First-principles data

r2SCAN+rVV10 gives niobium carbide (100) deposited on aluminum niobate (110) a closest atomic contact across the interface of 2.22 Å and an interface dipole Δ of -0.887 eV.
r2SCAN+rVV10 predicts that tantalum hemicarbide (01-11) deposited on manganese dioxide (100) has a closest atomic contact across the interface of 1.99 Å and an interface dipole Δ of -2.45 eV.
r2SCAN+rVV10 predicts that platinum diselenide (0001) deposited on monoclinic hafnium oxide (10-1) has a closest atomic contact across the interface of 2.59 Å and an interface dipole Δ of -0.212 eV.
r2SCAN+rVV10 gives strontium titanate (100) deposited on strontium bismuth tantalate (100) a closest atomic contact across the interface of 1.94 Å and an interface dipole Δ of -1.34 eV.
r2SCAN+rVV10 predicts that Fm-3m Rh(110) on Pna21 MgSiN2(010) has a closest atomic contact across the interface of 2.04 Å and an interface dipole Δ of 0.44 eV.
r2SCAN+rVV10 gives rhodium(111) deposited on CaZn<sub>2</sub>As<sub>2</sub>(0001) a closest atomic contact across the interface of 2.41 Å and an interface dipole Δ of 1.25 eV.
r2SCAN+rVV10 gives copper indium telluride (001) deposited on AgLaOS(001) a closest atomic contact across the interface of 2.66 Å.
r2SCAN+rVV10 gives Pm-3m YAg(110) on I41md NbAs(001) a closest atomic contact across the interface of 2.79 Å.
r2SCAN+rVV10 predicts that strontium bismuth tantalate (100) deposited on silicon(110), lattice match 2 has a closest atomic contact across the interface of 1.65 Å.
r2SCAN+rVV10 predicts that Ia-3 In2O3(100) on Fm-3m SnTe(100) has a closest atomic contact across the interface of 2.04 Å.
r2SCAN+rVV10 predicts that SrPd<sub>5</sub>(10-10) deposited on barium molybdate (101), lattice match 2 has a closest atomic contact across the interface of 2.20 Å and an interface dipole Δ of 1.32 eV.
r2SCAN+rVV10 predicts that I4/mmm WSi2(110) on C2/c LaNbO4(010) has a closest atomic contact across the interface of 1.77 Å and an interface dipole Δ of 1.01 eV.
r2SCAN+rVV10 predicts that indium(101) deposited on scandium phosphate (100) has a closest atomic contact across the interface of 2.51 Å and an interface dipole Δ of -0.09 eV.
r2SCAN+rVV10 gives hexagonal lanthanum(0001) deposited on bismuth telluride (0001) a closest atomic contact across the interface of 3.04 Å.
r2SCAN+rVV10 predicts that Pt<sub>2</sub>B(0001) deposited on gallium phosphide (111)B has a closest atomic contact across the interface of 2.45 Å and an interface dipole Δ of -0.33 eV.
r2SCAN+rVV10 predicts that tantalum digermanide (10-10) deposited on gallium phosphide (110) has a closest atomic contact across the interface of 2.35 Å and an interface dipole Δ of -0.940 eV.
r2SCAN+rVV10 gives P6/mmm TaB2(0001) on P-3m1 La2O2Se(0001) a closest atomic contact across the interface of 2.01 Å and an interface dipole Δ of 2.34 eV.
r2SCAN+rVV10 gives ScPt(110) deposited on magnesium aluminate (110) a closest atomic contact across the interface of 2.00 Å and an interface dipole Δ of 0.0634 eV.
r2SCAN+rVV10 gives niobium(110) deposited on tetragonal lead titanate (100) a closest atomic contact across the interface of 2.08 Å and an interface dipole Δ of 1.21 eV.
r2SCAN+rVV10 predicts that AuSn(10-11) deposited on magnesium oxide (100) has a closest atomic contact across the interface of 2.43 Å.
r2SCAN+rVV10 predicts that titanium aluminide (110) deposited on PZT 50/50 (110) [perovskite (100)] has a closest atomic contact across the interface of 1.89 Å and an interface dipole Δ of 1.54 eV.
r2SCAN+rVV10 gives fcc cobalt(100) deposited on cubic carbon(100), lattice match 2 a closest atomic contact across the interface of 1.97 Å.
r2SCAN+rVV10 predicts that P-6m2 MoC(10-10) on R-3m NaYS2(10-14) has a closest atomic contact across the interface of 1.82 Å and an interface dipole Δ of 1.99 eV.
r2SCAN+rVV10 gives indium(110) deposited on yttrium fluorosulfide (0001) a closest atomic contact across the interface of 2.48 Å and an interface dipole Δ of -0.317 eV.